According to HSE06+D3, AlInSe5 (Cc) has a unit cell volume of 764.2 Å³ and a number of atoms in the cell of 28.
At the DFT (PBE) level, MgBa2As2 (Cmc21, #36) shows a unit cell volume of 660.8 Å³ and a number of atoms in the cell of 20.
According to OFR2, NiAu (Pm-3m, #221) has a cell volume of 27.36 Å³ and a number of atoms in the cell of 2.
At the r²SCAN+rVV10 level, Si2CO6 (I4/m, #87) shows a unit cell volume (144 atoms) of 1951 Å³.
According to DFT (PBEsol), Au6Cd (R-3) has a volume of the unit cell (hexagonal axes) of 364.8 Å³, a number of atoms in the cell of 21 and a volume per atom of 17.37 Å³.
At the PET-OMAD-S (machine-learned potential) level, GaHg2AgSe4 (I-42m, #121) shows a cell volume of 423.8 Å³, a number of atoms in the cell of 16 and a volume per atom of 26.49 Å³.
According to DFT (PBEsol), Cd3Zn2Te5 (R3m) has a unit cell volume (hexagonal axes) of 948.4 Å³ and a number of formula units Z of 3.
According to DFT (PBEsol), ordered PtGe0.5Si0.5 (P21/m, #11) has a volume of the conventional unit cell (8 atoms) of 124.4 Å³.
According to r²SCAN+D3(BJ)-ATM+SOC, SrZrO3 (Pnma) has a volume of the unit cell of 276.0 Å³ and a number of formula units Z of 4.
According to DFT (PBEsol), La2BaCl8 (C2/m, #12) has a volume of the unit cell (22 atoms) of 575.0 Å³.
At the SCAN level, L21 MnRu2Ge shows a cell volume of 209.8 Å³, a number of formula units Z of 4 and a volume per atom of 13.11 Å³.
According to r²SCAN+rVV10, Hg3Te2Se (C2, #5) has a volume of the unit cell (12 atoms) of 353.3 Å³.
At the r2SCAN meta-GGA level, ordered Hf0.5Ti0.5N (I41/amd, #141) shows a conventional cell volume (16 atoms) of 170.4 Å³.
At the r²SCAN+rVV10 level, GaZnSbTe (R3m, #160) shows a unit cell volume (hexagonal axes) of 340.1 Å³ and a number of atoms in the cell of 12.
According to PET-OMat-S (machine-learned potential), Cu3Sr2O5 (Cmmm, #65) has a cell volume (Z = 2) of 271.6 Å³.
At the DFT (PBEsol) level, CuMoHf2 (Fm-3m, #225) shows a cell volume of 271.7 Å³, a number of atoms in the cell of 16 and a volume per atom of 16.98 Å³.
According to SevenNet-l3i5 (machine-learned potential), Mn6WMo2Si3 (C2/m, #12) has a volume of the conventional unit cell of 293.6 Å³ and a number of formula units Z of 2.
At the r2SCAN meta-GGA level, Zn6VO16P3 (P1, #1) shows a unit-cell volume of 325.8 Å³, a number of formula units Z of 1 and a volume per atom of 12.53 Å³.
According to r²SCAN+rVV10, NbTh3C4 (Pm-3m, #221) has a volume of the unit cell (8 atoms) of 136.2 Å³.
At the r²SCAN+rVV10 level, Ni2Te4Br (Cmcm, #63) shows a unit cell volume (Z = 4) of 707.0 Å³ and a volume per atom of 25.25 Å³.
At the DFT (PBEsol) level, ordered Mo0.5W0.5O3 (P4mm, #99) shows a volume of the conventional unit cell (8 atoms) of 111.6 Å³.
At the DFT (PBEsol) level, Hg3MgSO3 (P3m1, #156) shows a volume of the unit cell (Z = 1) of 146.8 Å³ and a volume per atom of 18.35 Å³.
At the DFT (PBE) level, V11Pt5 (P-4m2) shows a cell volume of 225.0 Å³ and a number of atoms in the cell of 16.
At the DFT (PBEsol) level, Rh4TaHf3 (Cm, #8) shows a cell volume (Z = 2) of 269.6 Å³.
At the rigid-ion Morse (force field) level, Sr3NiO4 (R-3c) shows a volume of the unit cell (hexagonal axes, Z = 6) of 771.2 Å³ and a volume per atom of 16.07 Å³.
According to DFT (PBEsol), monoclinic GaAlO3 (C2/m, #12) has a volume of the conventional unit cell of 197.8 Å³, a number of atoms in the cell of 20 and a volume per atom of 9.892 Å³.
According to PET-OMat-S (machine-learned potential), Ga10Cu3FeBa2 (Cm, #8) has a unit cell volume of 616.5 Å³, a number of formula units Z of 2 and a volume per atom of 19.27 Å³.
At the DFT (PBEsol) level, TaGeSb (P4/nmm, #129) shows a volume of the conventional unit cell of 112.3 Å³ and a number of atoms in the cell of 6.
At the MACE-MPA-0 (machine-learned potential) level, silver tantalate (R-3c, #167) shows a volume of the unit cell (hexagonal axes, 30 atoms) of 375.1 Å³.
At the r²SCAN+D3(BJ)-ATM level, InZrHfN (P-3m1, #164) shows a unit cell volume of 135.7 Å³ and a number of formula units Z of 2.
At the DFT (PBE) level, Rb (Im-3m) shows a unit-cell volume of 181.4 Å³ and a number of atoms in the cell of 2.
According to r2SCAN meta-GGA, AuPd3La2Sb4 (P-4m2, #115) has a volume of the conventional unit cell (Z = 1) of 234.2 Å³.